{"formula": "Ta11W5", "sg": "Pm", "xc": "r²SCAN+rVV10", "net magnetic moment [μB per formula unit]": 0.00}
{"formula": "pyrite-type manganese disulfide", "xc": "vdW-DF-cx", "net magnetic moment [μB per formula unit]": 1.00}
{"formula": "NaVSi2O6", "sg": "C2/c", "xc": "r²SCAN0", "remark": "in its own antiferromagnetic order", "net magnetic moment [μB per formula unit]": 0.00}
{"formula": "Lu2CoMnO6", "sg": "P21/c", "xc": "r²SCAN+U", "net magnetic moment [μB per formula unit]": 6.0}